Formula  Space group  System  Theory  Distance from cobalt to the furthest atom in its first coordination sphere [Å]  Relative change in the (010) interplanar spacing [%]
orthorhombic CoIrZr  Imma  -0.5% biaxial strain in the (010) plane  r2SCAN  2.509  0.362